First-principles data

When Sr2SSe (space group P4/mmm) is calculated with SCAN, the unit-cell volume (4 atoms) is 116.6 Å³ and the volume per atom is 29.14 Å³.
We ran r2SCAN on Ti3BeC (space group Pm-3m) and found that its volume of the unit cell (5 atoms) is 69.15 Å³.
When AlGa2P3 (space group P3m1, #156) is calculated with PET-OMAD-S (machine-learned potential), the volume of the conventional unit cell is 121.4 Å³ and the number of atoms in the cell is 6.
We ran r2SCAN on Al2LuPt2 (space group P4/nmm, #129) and found that its volume of the conventional unit cell (10 atoms) is 177.6 Å³ and its volume per atom is 17.76 Å³.